Calculated properties

| crystal | symmetry | theory | result |
|---|---|---|---|
| RhTa₄ | #87 | r²SCAN+SOC | unit cell volume (10 atoms) 170.6 Å³ |
| LaRh2O6 | P-31m | PBEsol | cell volume V 118.6 Å³; number of atoms in the cell 9 |
| ZrPI | #59 | rev-vdW-DF2 | unit cell volume (6 atoms) 174.1 Å³ |
| Ni₂Si | #62 | r2SCAN | unit cell volume (Z = 4) 127.7 Å³; volume per atom 10.64 Å³ |
| Mn2FeB2 | Cmmm | r2SCAN | volume of the unit cell (10 atoms) 90.63 Å³ |
| ZrTi3Ni4Sn4 | P-43m | PBE | unit-cell volume 215.7 Å³; number of formula units Z 1 |
| NbTiNiSe₆ | #156 | r²SCAN+rVV10 | volume of the unit cell (9 atoms) 188.6 Å³ |
| Cu₂PtFe | #119 | LDA | conventional cell volume (8 atoms) 96.17 Å³; volume per atom 12.02 Å³ |
| IrLiSSe | #160 | PBE0 | unit cell volume (hexagonal axes) 250.7 Å³; number of atoms in the cell 12 |
| Hg4Te3Se | P-43m | r²SCAN+rVV10 | cell volume V 266.2 Å³; number of atoms in the cell 8; volume per atom 33.27 Å³ |
| TlPSeS₂ | #71 | r²SCAN+rVV10 | unit cell volume (Z = 4) 504.2 Å³ |
| BiSb3Se4Te2 | Pm | vdW-DF3-opt1 | unit cell volume 288.5 Å³; number of atoms in the cell 10; volume per atom 28.85 Å³ |
| BiInO₂ | #99 | PBE+D3(BJ) | volume of the conventional unit cell 72.89 Å³; number of formula units Z 1 |
| Ag₂SrSe₂ | #164 | PBEsol | unit cell volume (Z = 1) 118.8 Å³ |
| chalcopyrite MgSiN₂ | - | PBE | conventional cell volume (Z = 4) 174.3 Å³ |
| Al₃Na₄Ge | #25 | PBEsol | volume of the unit cell 179.3 Å³; number of atoms in the cell 8 |
| α-AgGaO2 | R-3m | PBEsol+D3(BJ) | unit cell volume (hexagonal axes) 140.2 Å³; number of atoms in the cell 12 |
| B2 AlIr | - | vdW-DF-cx | unit cell volume (2 atoms) 27.13 Å³; volume per atom 13.57 Å³ |
| Cu₂Li₄O | #129 | r2SCAN | cell volume (14 atoms) 150.1 Å³ |
| GaPtBa₂ | #160 | r2SCAN | unit-cell volume (hexagonal axes) 469.0 Å³; number of atoms in the cell 12; volume per atom 39.09 Å³ |
| Li2HgZnI4 | I-42m | r2SCAN | cell volume V (16 atoms) 581.6 Å³ |
| ScPt₂Ba₃O₉ | #164 | r2SCAN | unit-cell volume 202.2 Å³; number of formula units Z 1; volume per atom 13.48 Å³ |
| Pd₈Fe₃ | #12 | r2SCAN | unit-cell volume (22 atoms) 315.5 Å³; volume per atom 14.34 Å³ |
| zinc-blende GaP | F-43m | PBEsol | conventional cell volume (8 atoms) 160.6 Å³ |
| PbSiGe2 | Pmm2 | LDA | cell volume 101.2 Å³; number of atoms in the cell 4 |
| GaN | P63/mmc | rev-vdW-DF2 | unit-cell volume (Z = 2) 63.28 Å³ |
| Ti₂SrBaO₆ | #160 | SevenNet-l3i5 (machine-learned potential) | volume of the conventional unit cell (hexagonal axes, 30 atoms) 388.6 Å³ |
| VTe₄ | #125 | r²SCAN+D3(BJ) | volume of the conventional unit cell (10 atoms) 281.5 Å³ |
| Zn₂Sn₂AsBi₂Sb | #1 | HSE06 | cell volume V 251.6 Å³; number of formula units Z 1 |
| GaNiPtSc | #187 | PBEsol | volume of the unit cell 123.7 Å³; number of formula units Z 2 |
| Ge₃SiO₈ | #12 | PBEsol | cell volume 216.4 Å³; number of formula units Z 2 |
| Zr3PtS4Se2Te2 | P1 | HSE06+D3(BJ) | unit cell volume (Z = 1) 273.3 Å³ |